Simulation summary

Formula & Symmetry & Method & m$_h$* in the heaviest direction [m_0] & Valence-band density-of-states effective mass [m_0] & Effective density of states in the valence band at 300 K [cm⁻³] \\
\hline
AsCu$_3$S$_3$Se & Cm & HSE06 with spin–orbit coupling & 1.5 & 0.85 & 2e+19 \\